DFT results

Crystal	Space group	Method	Remark	Result
monoclinic La₃Ru₂Ga₄	C2/m, #12	r²SCAN	-	average interband ε₂ between 800 and 2500 nm 39
tetragonal Pt₆InGa	P4/mmm, #123	r²SCAN	-	mean atoms-in-molecules (AIM) basin volume for Pt 16.9 Å^3; mean atoms-in-molecules (AIM) basin volume for In 12.7 Å^3; mean atoms-in-molecules (AIM) basin volume for Ga 10.3 Å^3
Cu6As	R-3m	r²SCAN	-	ħω_p 6.38 eV; rms electron group velocity at EF 8.86 ×10⁵ m/s; ρλ 11.1 ×10⁻¹⁶ Ω m²; smallest intraband plasma frequency 6.35 eV; ωp,max 6.40 eV; ρλ product along the best axis 10.9 ×10⁻¹⁶ Ω m²
tetragonal VCuAu₂	I4̄m2, #119	MACE-MPA-0 (machine-learned potential)	not the ground state	single-crystal elastic constant C44 59.39 GPa; Poisson's ratio from the Hill-averaged bulk and shear moduli 0.359; longitudinal wave velocity of the polycrystalline aggregate 3.740 km s⁻¹; transverse wave speed cT in a polycrystalline solid 1.754 km s⁻¹; θD from elastic constants 234.9 K
cubic Ti₄ON₃	Pm3̄m, #221	r²SCAN	-	bulk modulus K 284 GPa
orthorhombic Y₃Sc₃In₂	Pmmm, #47	r²SCAN	-	mean atoms-in-molecules (AIM) basin volume for Y 21.4 Å^3; mean atoms-in-molecules (AIM) basin volume for Sc 19.9 Å^3; mean atoms-in-molecules (AIM) basin volume for In 42.3 Å^3
tetragonal Sc₂Mg₂AgAu₂Zn	P4̄m2, #115	r²SCAN	-	interband ε2 at 3 eV 9.3; interband ε2 at 5 eV 8.0
monoclinic Ba₂Pd₅B₄	C2/m, #12	r²SCAN	-	interband ε2 at 3 eV 12; interband ε2 at 5 eV 5.4